Calculated properties

Within PET-MAD-S 1.6 (machine-learned potential), hexagonal OZr (-0.8% uniaxial strain along [1-100]) is found to have a lowest optical phonon at the zone centre (negative if imaginary) of 195.7 cm⁻¹. Hf2NiS4 [Fd-3m, no. 227] was studied in r²SCAN, where its field gradient's asymmetry (S) equals 0.00, its quadrupole coupling size (S) equals 3.68 MHz and its highest NQR line (S) equals 1.84 MHz.